Ge2MnTe4 (C2/m, monoclinic) / hybrid DFT (HSE06) / cell volume V: 390.5 Å³ / number of atoms in the cell: 14 / volume per atom: 27.89 Å³
PbBeSTe (I-4m2, tetragonal) / DFT-PBEsol / cell volume V: 381.8 Å³ / number of atoms in the cell: 16
cesium cobalt chloride (Cs2Co2Cl7) (C2/m, monoclinic) / r²SCAN+U+rVV10 / cell volume V (Z = 2): 670.1 Å³
LuTe (P63/mmc) / DFT-PBEsol / cell volume V (Z = 4): 211.1 Å³
C11H11NO2 (P21/m) / r²SCAN+rVV10 / cell volume V (Z = 2): 446.0 Å³
scandium yttrium oxide (ScYO3) (R3c, rhombohedral) / DFT-PBE / cell volume V (hexagonal axes): 393.9 Å³ / number of atoms in the cell: 30
In4SnGeSi2O14 (Cm, monoclinic) / DFT (LDA) / cell volume V: 547.6 Å³ / number of atoms in the cell: 44
aluminum gallium nitride (Al5GaN6) (P3m1, trigonal) / PET-OMAD-S (machine-learned potential) / cell volume V: 127.4 Å³ / number of atoms in the cell: 12
Mo2PoSe4 (P-3m1) / r²SCAN+rVV10 / cell volume V (Z = 2): 319.5 Å³
NiCu3Zn2 intermetallic (Pmmm, orthorhombic) / DFT (r2SCAN) / cell volume V: 70.86 Å³ / number of formula units Z: 1
DyNiGa2 intermetallic (Cmcm, orthorhombic) / DFT (r2SCAN) / cell volume V: 271.4 Å³ / number of formula units Z: 4
B2 MgAg / PET-MAD-S 1.6 (machine-learned potential) / cell volume V: 35.94 Å³ / number of formula units Z: 1